First-principles data

Q: What does DFT-PBEsol give for LuMoO4Br [P-1] ([001] axis strained uniaxially by +0.8%)?
A: The lowest optical phonon at the zone centre (negative if imaginary) is 48.08 cm⁻¹.

Q: What does DFT-r2SCAN give for ScTaN2O [Pmc2_1]?
A: The static dielectric constant is 31.3.